First-principles data

monoclinic C₂₂H₁₇N [C2, No. 5] | r2SCAN+D3(BJ)-ATM | unit cell volume (80 atoms): 754.8 Å³
trigonal Ga₂AlBN₄ [P3m1, No. 156] | r2SCAN+SOC | unit cell volume: 78.54 Å³ | number of formula units Z: 1 | volume per atom: 9.817 Å³
orthorhombic CaIr₂C₂ [Fddd, No. 70] | MACE-MPA-0 (machine-learned potential) | cell volume V: 562.5 Å³ | number of formula units Z: 8
cubic Fr₃CsAt₄ [Im3̄m, No. 229] | SCAN+rVV10 | unit cell volume (16 atoms): 827.5 Å³